Simulation summary

Task: estimate the DFT-PBEsol result for Pd2AuZn (space group Cmmm, #65).
Answer: volume of the unit cell (Z = 2) 117.6 Å³ and volume per atom 14.70 Å³

Q: What does PET-OMAD-S (machine-learned potential) give for HfZrSe4 (space group P-4m2, #115)?
A: The unit cell volume is 139.2 Å³, the number of formula units Z is 1 and the volume per atom is 23.21 Å³.